First-principles data

When monoclinic Sr$_4$Au$_2$In$_5$ (space group P2/m) is calculated with r2SCAN meta-GGA, the calculated band gap with spin-orbit coupling is 0.00 eV.
We ran r2SCAN meta-GGA on LaAu2Zn (space group Cmcm) and found that its calculated band gap with spin-orbit coupling is 0.00 eV.
We ran r2SCAN meta-GGA on Ba3SrMg2Te2O12 (space group R3m) and found that its calculated band gap with spin-orbit coupling is 3.02 eV.
When tetragonal Mo$_5$RhIr$_4$ (space group P4/mmm) is calculated with r2SCAN meta-GGA, the calculated band gap with spin-orbit coupling is 0.00 eV.
When tetragonal RbRhIrSb$_2$ (space group I$\bar{4}$m2) is calculated with r2SCAN+rVV10, the calculated band gap with spin-orbit coupling is 0.00 eV.
When orthorhombic Ta$_2$Co$_3$ (space group Fdd2) is calculated with r2SCAN meta-GGA, the calculated band gap with spin-orbit coupling is 0.00 eV.
We ran r2SCAN meta-GGA on orthorhombic RbFeU$_2$S$_4$ (space group Cmcm) and found that its calculated band gap with spin-orbit coupling is 0.00 eV.
We ran HSE06 hybrid DFT on monoclinic HfTi$_2$Ni$_3$PdAs$_4$ (space group Pm) and found that its calculated band gap with spin-orbit coupling is 0.00 eV.
When monoclinic Sb$_2$Se (space group P2$_1$/m) is calculated with HSE06 hybrid DFT, the calculated band gap with spin-orbit coupling is 0.00 eV.
We ran r2SCAN meta-GGA on orthorhombic Ag$_5$Sb (space group Cmmm) and found that its calculated band gap with spin-orbit coupling is 0.00 eV.
When tetragonal MgPd$_6$Au$_2$ (space group P4$_2$/mnm) is calculated with r2SCAN meta-GGA, the calculated band gap with spin-orbit coupling is 0.00 eV.
We ran HSE06 hybrid DFT on a random alloy of As2S2.688Se0.312 (space group P21/c) and found that its calculated band gap with spin-orbit coupling is 2.62 eV, its calculated least direct gap is 2.88 eV and its calculated gap bowing is 0.32 eV.
When tetragonal Pd$_5$SnTe$_2$ (space group I4/mmm) is calculated with HSE06 hybrid DFT, the calculated band gap with spin-orbit coupling is 0.00 eV.
We ran r2SCAN meta-GGA on hexagonal Nb$_2$V$_3$Ir (space group P6$_3$/mmc) and found that its calculated band gap with spin-orbit coupling is 0.00 eV.
When trigonal TlGa$_{15}$S$_{16}$ (space group P3m1) is calculated with HSE06+D3, the calculated band gap with spin-orbit coupling is 2.11 eV, the density is 4.32 g/cm³ and the energy above competing phases is 38 meV/atom.
When a random alloy of Ga1.9Al0.1Se3 (space group Cc) is calculated with HSE06 hybrid DFT, the calculated band gap with spin-orbit coupling is 2.10 eV and the calculated gap bowing is 0.35 eV.
We ran r2SCAN meta-GGA on β-tin and found that its calculated band gap with spin-orbit coupling is 0.00 eV. In the lab, it shows a band gap of 0 eV (a metal, no gap).
We ran r2SCAN meta-GGA on tetragonal NpMgPd6 (space group P4/mmm) and found that its calculated band gap with spin-orbit coupling is 0.00 eV.
We ran r2SCAN meta-GGA on trigonal BiPtTeO$_6$ (space group P$\bar{3}$1c) and found that its calculated band gap with spin-orbit coupling is 0.00 eV.
We ran r2SCAN meta-GGA on orthorhombic La$_7$Pt$_2$S$_2$ (space group Imm2) and found that its calculated band gap with spin-orbit coupling is 0.00 eV.
We ran HSE06 hybrid DFT on a random alloy of BeTe0.754Se0.246 (space group F-43m) and found that its calculated band gap with spin-orbit coupling is 2.48 eV and its calculated gap bowing is 0.81 eV.
We ran r2SCAN meta-GGA on AcRuIrGe2 (space group I-4m2) and found that its calculated band gap with spin-orbit coupling is 0.00 eV.
When Na4DyPu3S8 (space group R-3m) is calculated with r2SCAN meta-GGA (remark: 4f levels left out), the calculated band gap with spin-orbit coupling is 0.61 eV.
When monoclinic Cu$_2$ScTe$_3$ (space group C2/m) is calculated with HSE06 hybrid DFT, the calculated band gap with spin-orbit coupling is 0.00 eV.